First-principles data

Within EAM (force field), CoPd7 [I4/mmm] is found to have a volume of the conventional unit cell (16 atoms) of 229.4 Å³.
Within PET-MAD-S 1.6 (machine-learned potential), tetragonal Sc-Zr-Ru compound ScZr4Ru5 [P4/mmm] is found to have a volume of the conventional unit cell (10 atoms) of 172.8 Å³ and a volume per atom of 17.28 Å³.
Within HSE06 hybrid DFT, orthorhombic KCuHfS3 (potassium copper hafnium sulfide) [Cmcm] is found to have a volume of the conventional unit cell (Z = 4) of 518.6 Å³.
orthorhombic Hf3SiC [Cmcm] was studied in r2SCAN meta-GGA, where its volume of the conventional unit cell equals 328.0 Å³ and its number of atoms in the cell equals 20.
orthorhombic Y3RhPd2InSn2 [Amm2] was studied in SevenNet-0 (machine-learned potential) (remark: doubtful: it relaxed to a cell whose proportions differ from the given one's by over 8%), where its volume of the conventional unit cell (Z = 2) equals 396.4 Å³.
triclinic Li-Mg-Sc-Pt compound LiMgSc2Pt2 [P-1] was studied in DFT (PBEsol), where its volume of the conventional unit cell (Z = 1) equals 104.5 Å³.
Na2UF6 [Fddd] was studied in r2SCAN+U, where its volume of the conventional unit cell (72 atoms) equals 1286 Å³ and its volume per atom equals 17.86 Å³.
Within DFT (PBE), TiN (titanium mononitride) is found to have a volume of the conventional unit cell (8 atoms) of 76.73 Å³.
Within r2SCAN+SOC, orthorhombic Cd2SnZn2Te5 (cadmium tin zinc telluride) [Imm2] is found to have a volume of the conventional unit cell (Z = 2) of 685.7 Å³ and a volume per atom of 34.29 Å³.
NaAgClBr [R3m] was studied in DFT (PBEsol), where its volume of the conventional unit cell (hexagonal axes) equals 272.6 Å³, its number of formula units Z equals 3 and its volume per atom equals 22.71 Å³.
Within PBE+U, monoclinic EuAlO2Br [C2/m] is found to have a volume of the conventional unit cell (Z = 4) of 376.4 Å³.
Within DFT (PBEsol), hexagonal La2TiMoN4 (lanthanum titanium molybdenum nitride) [P-6m2] is found to have a volume of the conventional unit cell (8 atoms) of 100.4 Å³.
K6TcAs3O [P63mc] was studied in r2SCAN meta-GGA, where its volume of the conventional unit cell equals 648.3 Å³ and its number of atoms in the cell equals 22.
tetragonal Ga3P2Bi [I-4m2] was studied in PBE+D3(BJ), where its volume of the conventional unit cell equals 287.3 Å³ and its number of atoms in the cell equals 12.
tetragonal Ru-Rh-In compound RuRh2In3 [I4/mmm] was studied in r2SCAN meta-GGA, where its volume of the conventional unit cell (24 atoms) equals 395.3 Å³.
BaVSn2F8 [P-1] was studied in SevenNet-l3i5 (machine-learned potential), where its volume of the conventional unit cell (12 atoms) equals 208.3 Å³.
Within rVV10, trigonal InGeCrF6 [P3] is found to have a volume of the conventional unit cell of 147.3 Å³, a number of formula units Z of 1 and a volume per atom of 16.37 Å³.
Mo [Fm-3m] was studied in PET-OMat-S (machine-learned potential), where its volume of the conventional unit cell (4 atoms) equals 63.88 Å³ and its volume per atom equals 15.97 Å³.
Within PBE+D4, CuZn [R-3m] is found to have a volume of the conventional unit cell (hexagonal axes, 6 atoms) of 75.92 Å³.
Within HSE06 hybrid DFT, Sr3Ga2O6 [I4/mmm] is found to have a volume of the conventional unit cell (Z = 2) of 300.3 Å³.
Within rVV10, SrPbCu2O2Se2 [P3m1] is found to have a volume of the conventional unit cell (Z = 1) of 163.9 Å³ and a volume per atom of 20.49 Å³.
Within HSE06 hybrid DFT, hexagonal Ti4N2PAs [P-6m2] is found to have a volume of the conventional unit cell (8 atoms) of 97.93 Å³.
monoclinic Mg-Pd-Ag-Au compound Mg2Pd5Ag3Au2 [Cm] was studied in r2SCAN meta-GGA, where its volume of the conventional unit cell (24 atoms) equals 386.8 Å³.
trigonal In2AlP2Sb [P3m1] was studied in PET-OMat-S (machine-learned potential), where its volume of the conventional unit cell (Z = 1) equals 164.6 Å³.